DFT results

* amorphous Si36Al35Hf29 oxide: r2SCAN+rVV10 (remark: a learned potential made the glass) electronic dielectric constant 2.98, total static dielectric constant 9.43
* non-crystalline B-H-N (30 at.% H and 21 at.% N, balance B, mass density 2.651 g cm⁻³): r2SCAN+rVV10 (remark: a learned potential made the glass; the glass is under strong stress) electronic dielectric constant 7.69, total static dielectric constant 12.1